DFT results

GGA-PBEsol run on La6MoO12 (R-3), at 4 GPa finished: min. optical phonon freq. at Γ (imag. as negative) = 87.58 1/cm, orientationally averaged electronic relative permittivity εr,∞ = 5.107, orientationally averaged refractive index in the long-wavelength limit = 2.260, optical birefringence (extraordinary minus ordinary) = -0.081
r²SCAN+rVV10 run on cubic Li₂O(111)/hexagonal BN(0001) stack finished: work per unit area to separate the interface into two free surfaces = 0.309 J/m2, minimum atom–atom distance between film and substrate = 2.70 Å, interface dipole = 0.172 eV
r²SCAN+U run on Mn2FeSnO6 (P1) finished: valence band effective density of states Nv at 300 K = 1.1e+20 cm⁻³, ΔE to next VB (same spin) = 0.43 eV, absolute energy difference between the majority- and minority-spin VBMs = 1.46 eV
AM05 run on VCo3Ga2 (P4/mmm), (110) surface, 3.8 Å film (remark: doubtful) finished: net magnetic moment μ = 0.24 Bohr magnetons per atom